Calculated properties

Within PET-OMat-S (machine-learned potential), Bi2Mg2NaRb (space group #99) is found to have a formation energy of -0.40 eV/atom.
Positive charge carriers (holes) in In4HgAs4Se (space group #160) was studied in r2SCAN+SOC (remark: The undoped crystal's own electrons and holes change the coefficient by 10 μV/K or more up to 10¹⁹ per cm³ at 300 K, up to 10¹⁹ at 600 K and up to 10²⁰ at 900 K, and the second set's often at heavier doping and lower temperature too. Those values, of which some even have their sign reversed, hang on the gap, and on giving electrons and holes the same relaxation time. r2SCAN can close a real gap), where its Seebeck coefficient at 300 K and a carrier concentration of 1e+19 cm⁻³ equals 183 μV K⁻¹, its Seebeck coefficient at 300 K and a carrier concentration of 1e+20 cm⁻³ equals 84 μV K⁻¹ and its Seebeck coefficient at 300 K and a carrier concentration of 1e+21 cm⁻³ equals 44 μV K⁻¹.
Within MACE-MPA-0 (machine-learned potential), MgSrO4 (space group #5) is found to have a formation energy of -1.82 eV/atom.
ZnSrS2O8 (space group #164) was studied in RS-DDH, where its theoretical energy gap equals 9.05 eV.
Within r2SCAN+rVV10, C4H7BF2N2O2 (space group #14) is found to have a 2p-projected electron count per C site in the occupied bands of 2.7, a mean energy of the filled carbon 2p states measured from the valence band edge of -5.02 eV, a 1s-projected electron count per H site in the occupied bands of 0.7, a mean energy of the filled hydrogen 1s states measured from the valence band edge of -4.89 eV, a 2p-projected electron count per B site in the occupied bands of 0.9 and a mean energy of the filled boron 2p states measured from the valence band edge of -6.80 eV.
Within DFT (r2SCAN), Ru2V2Ge (space group #166) is found to have a V/N of 13.2 Å³ per atom.
IrFeLaO6 (space group #149) was studied in r2SCAN+U and HSE06, where its maximum longitudinal piezoelectric stress coefficient equals 0.07 C m⁻², its largest longitudinal piezoelectric modulus d equals 1.7 pC/N, its maximum shear piezoelectric coefficient d equals 12.0 pC/N, its abs(dh) equals 0.0 pC/N, its maximum longitudinal piezoelectric voltage coefficient equals 5.4 mV m/N and its largest electromechanical coupling k_t² equals 0.0 %.
Within DFT (r2SCAN), Cu5Pt2La4 (space group #10) is found to have an unscreened free-carrier plasma energy ħω_p of 3.21 eV, a minimum principal-axis bare plasma energy ħω_p,min of 2.85 eV, a lowest plasmon energy of 11.40 eV, a plasmonic quality factor −ε1/ε2 at 633 nm of 0.28, an opaque-surface solar absorptance α_sol of 42 % and a VLT (10 nm film) of 33 %.
KRbAl2Se4 (space group Pm) was studied in hybrid DFT (HSE06), where its theoretical energy gap equals 3.54 eV.
Within DFT (r2SCAN), In6AgSr2 (space group #12) is found to have an ε′(633 nm) of -11 and an imaginary part of the relative permittivity at 633 nm of 19.
Within DFT (r2SCAN), Sn4In3Mg (space group #123) is found to have a 5s-projected electron count per In site in the occupied bands of 1.4, a barycentre of the filled part of the In 5s band referenced to the Fermi energy of -4.32 eV, a 5p-projected electron count per In site in the occupied bands of 1.6, a barycentre of the filled part of the In 5p band referenced to the Fermi energy of -4.22 eV, a 5s-projected electron count per Sn site in the occupied bands of 1.6 and a barycentre of the filled part of the Sn 5s band referenced to the Fermi energy of -6.63 eV.
Within hybrid DFT (HSE06), Na2Ni3Cl8 (space group R-3m) is found to have a largest sphere-integrated Ni moment magnitude of 1.70 μB and a largest sphere-integrated Cl moment magnitude of 0.13 μB.